Computed values

Compound  Space group  System  observed  Theory  Remark  γ [mJ/(mol K²)]
HfTaMn2  I41/amd  -  -  PBEsol+DMFT  -  11.196
Fe4PtNi  P6/mmm  -2% biaxial strain in the (0001) plane  -  PBEsol+DMFT  -  129.72
MoFe3B4  Pm  -  -  PBEsol+DMFT  -  70.832
TiPtGe  Pnma  on the lattice of TiNiGe  -  PBEsol+DMFT  -  0.864
Co3PtNi2  -  (100) film, about 11 Å thick (on the ordered crystal's own axes), with Cu for the outermost Ni  -  PBEsol+DMFT  -  113.58
FePdP(100)  P4/nmm  5.4 Å film  -  PBEsol+DMFT  -  21.177
CoCu4In  F-43m  +1.6% biaxial strain in the (001) plane  -  PBEsol+DMFT  doubtful: the result may have an error that comes from the set-up or the analysis  42.738
Zr2TiZn3  -  (101) film, about 12 Å thick ({310} on the underlying cubic axes), with Mg for the outermost Zn  -  PBEsol+DMFT  -  18.150
Ca2Ti2As2OCl2  I4/mmm  +0.75% biaxial strain in the (001) plane  -  PBEsol+DMFT  -  16.029
FeB-type TiB  -  -  Sommerfeld coefficient 2.96 mJ/(mol K²)  PBEsol+DMFT  -  2.668
Rh2Ni3(001)  Immm  12.8 Å film  -  PBEsol+DMFT  -  41.715
Ti2BiAs  R-3m  on the lattice of Zr2BiAs  -  PBEsol+DMFT  -  8.040
MnFe2Ni  R-3m  -  -  PBEsol+DMFT  -  32.712
SrNi2Si2N  Fmmm  -  -  PBEsol+DMFT  -  5.838
cubic LaTiO3  Pm-3m  at 4 GPa  -  PBEsol+DMFT  -  6.440
Zr6PtPd  Pm-3  -  -  PBEsol+DMFT  -  24.160
Ti2Ru2CoCuAl2  P-4m2  -  -  PBEsol+DMFT  -  12.056
NbPt  Pmma  +0.8% uniaxial strain along [001]  -  PBEsol+DMFT  -  4.282
TaRuCu4  F-43m  -  -  PBEsol+DMFT  -  9.456
Co3Si  Fm-3m  -  -  PBEsol+DMFT  -  92.92
Mn2As3P5  P1  -  -  PBEsol+DMFT  -  2.10
Ti3Mo2Co(110)  P4/mmm  8.7 Å film  -  PBEsol+DMFT  -  26.388
Hf2ZrNbN4  R-3m  -  -  PBEsol+DMFT  -  6.976
YTiInAl  P4mm  on the lattice of YScInAl  -  PBEsol+DMFT  -  24.072